DFT results

| formula | space group | functional | remark | result |
|---|---|---|---|---|
| YAgSe2 | P3m1 | PBEsol | - | unit cell volume (4 atoms) 101.0 Å³; volume per atom 25.24 Å³ |
| Hf₂Mo₂C₃N | Pmmm, #47 | PBEsol | - | unit cell volume (Z = 1) 88.79 Å³ |
| Sb₄S₃Te₃ | Immm, #71 | MACE-MPA-0 (machine-learned potential) | doubtful: it relaxed to a cell whose proportions differ from the given one's by over 8% | unit cell volume 562.9 Å³; number of formula units Z 2 |
| Cs2KNi2F9 | P63/mmc | PBE+U | - | unit cell volume (Z = 2) 498.7 Å³ |
| CaCuSb | P4/nmm, #129 | r²SCAN+rVV10 | - | unit cell volume (Z = 2) 135.3 Å³; volume per atom 22.55 Å³ |
| BaSbO₃ | C2/m, #12 | SevenNet-l3i5 (machine-learned potential) | - | unit cell volume 315.4 Å³; number of atoms in the cell 20 |
| Co15RuAl15B | Cm | r²SCAN | - | unit cell volume 718.7 Å³; number of formula units Z 2 |
| Y2FePt3Si4 | P-4m2 | r²SCAN+rVV10 | - | unit cell volume 163.9 Å³; number of atoms in the cell 10 |
| RbScCdBr₆ | P312, #149 | MACE-MPA-0 (machine-learned potential) | - | unit cell volume (Z = 1) 351.0 Å³ |
| Y₈NiAu₂ | C2/m, #12 | r²SCAN | - | unit cell volume (22 atoms) 587.8 Å³ |
| alpha-BeCl2 | Ibam | r²SCAN0 | - | unit cell volume (12 atoms) 284.9 Å³ |
| Cu₂HgSiSe₄ | I-4, #82 | PET-MAD-S 1.6 (machine-learned potential) | - | unit cell volume (16 atoms) 362.9 Å³ |